DFT-PBEsol run on PtRh3 (Pm-3m) finished: density of electronic states g(E) within roughly 0.4 eV on either side of the Fermi level = 1.487 states/eV per atom, G_Hill = 155.5 GPa, isotropic Young's modulus in the Voigt–Reuss–Hill (VRH) scheme = 396.9 GPa, ω_max(Γ) of the simulation cell = 234.1 cm⁻¹, mixing enthalpy (reference states: Pt and Rh, both in space group Fm-3m) = -15.86 meV atom⁻¹, Poisson's ratio νH in the Hill approximation = 0.277
the Bethe-Salpeter equation (on r2SCAN's bands) run on ScOBr (Pmmn) finished: Eb^BSE (lowest singlet exciton) = 0.730 eV, E(first bright exciton) − E(S1) = 4 meV, total oscillator strength of the lowest bright exciton = 2.45 per nm³, exciton singlet–triplet splitting = 95.1 meV
DFT-r2SCAN run on PdCoLiF6 (Cmmm) (remark: the magnetic order is undecided) finished: maximum atomic magnetic moment μ_max = 2.97 μ_B, magnetization = 0.22 T, ferromagnetic stabilization energy relative to the lowest competing magnetic order = -106 meV per magnetic atom
r2SCAN+U run on TiCrMn2O6 (P1) finished: maximum atomic magnetic moment μ_max = 4.05 μ_B, magnetization = 0.22 T, ferromagnetic stabilization energy relative to the lowest competing magnetic order = -32.4 meV per magnetic atom
DFT-r2SCAN run on TiNi2Al (Fm-3m) finished: density of electronic states g(E) within roughly 0.2 eV on either side of the Fermi level = 0.817 states/eV per atom, mean magnitude of the group velocity on the Fermi surface = 3.242 10⁵ m/s, direction-averaged ωp = 4.370 eV, mean ρ0 × λ over crystal directions = 8.901 10⁻¹⁶ Ω m²
DFT-PBEsol run on L12 scandium trialuminide, pressure: 10 GPa finished: electrical resistivity at 300 K = 5 uOhm cm
r2SCAN+rVV10 run on AlBe2AsSe2 (Imm2) finished: mean longitudinal optical phonon energy ħω_LO = 58 meV, total (electronic + ionic) dielectric constant used for polaron modeling = 8.6
DFT-r2SCAN run on NiLa2C2 (I4/mmm) finished: mean atomic volume = 19 Å3/atom